First-principles data

Sr₂Ni₂In₃ (C2/m) / r2SCAN / bare intraband plasma frequency ħω_p 3.54 eV / lowest bare plasma energy over all polarisations 2.85 eV / energy of the lowest plasmon mode 11.22 eV / LSPR quality factor −ε′/ε″ (λ = 633 nm) 0.17 / percentage of solar radiation absorbed by an opaque slab 43 % / visible light transmittance of a 10 nm film 30 %